Calculated properties

At the r²SCAN+rVV10 level, Li2PO2N (Cmc21) shows a frequency of the lowest Γ-point optical mode of 203 cm^-1, a highest Γ-point phonon frequency including LO–TO splitting of 1192 cm^-1 and a mean wavenumber of the polar vibrational modes of 480 cm^-1. At the r²SCAN+rVV10 level, tetradymite-type Bi2SeTe2 (R-3m, No. 166) shows a frequency of the lowest Γ-point optical mode of 37 cm^-1, a highest Γ-point phonon frequency including LO–TO splitting of 158 cm^-1 and a mean wavenumber of the polar vibrational modes of 74 cm^-1. At the r²SCAN+rVV10 level, GeLiSbTe3 (P3m1, No. 156) shows a frequency of the lowest Γ-point optical mode of 45 cm^-1 and a highest Γ-point phonon frequency including LO–TO splitting of 274 cm^-1. At the r²SCAN+rVV10 level, Mg3P8Si6 (P4332, No. 212) shows a frequency of the lowest Γ-point optical mode of 82 cm^-1 and a highest Γ-point phonon frequency including LO–TO splitting of 529 cm^-1. According to r²SCAN+rVV10, In2IBr (Amm2) has a frequency of the lowest Γ-point optical mode of -3 cm^-1 and a highest Γ-point phonon frequency including LO–TO splitting of 128 cm^-1. At the r²SCAN+D4 level, ILaO4 (Cc, No. 9) shows a frequency of the lowest Γ-point optical mode of 38 cm^-1, a highest Γ-point phonon frequency including LO–TO splitting of 812 cm^-1 and a minimum eigenvalue of the static dielectric tensor of 15.11. At the r²SCAN+rVV10 level, o-P2Si (Pnma, No. 62) shows a frequency of the lowest Γ-point optical mode of 33 cm^-1 and a highest Γ-point phonon frequency including LO–TO splitting of 544 cm^-1. At the r²SCAN+rVV10 level, Ca3PN (R-3c) shows a frequency of the lowest Γ-point optical mode of -11 cm^-1 and a highest Γ-point phonon frequency including LO–TO splitting of 502 cm^-1. According to r²SCAN+rVV10, orthorhombic S3Sb2 has a frequency of the lowest Γ-point optical mode of -17 cm^-1 and a highest Γ-point phonon frequency including LO–TO splitting of 335 cm^-1. According to r²SCAN+rVV10, Cs2F6GaNa (R-3m, No. 166) has a frequency of the lowest Γ-point optical mode of 57 cm^-1 and a highest Γ-point phonon frequency including LO–TO splitting of 532 cm^-1. According to r²SCAN+rVV10, AsLiSr (P63/mmc, No. 194) has a frequency of the lowest Γ-point optical mode of 93 cm^-1 and a highest Γ-point phonon frequency including LO–TO splitting of 413 cm^-1. At the r²SCAN+rVV10 level, O9Te4 (R-3, No. 148) shows a frequency of the lowest Γ-point optical mode of 68 cm^-1, a highest Γ-point phonon frequency including LO–TO splitting of 810 cm^-1 and a minimum eigenvalue of the static dielectric tensor of 6.64.